DFT results

CdAg (No. 221) | PBE | elastic constant C44 47.33 GPa | Poisson's ratio (Hill average) 0.390
HgZnSSe (No. 160) | PBEsol | elastic constant C44 18.60 GPa | Poisson's ratio (Hill average) 0.350 | longitudinal speed of sound in a polycrystal 3.614 km/s | transverse speed of sound in a polycrystal 1.735 km/s | elastic Debye temperature 202.1 K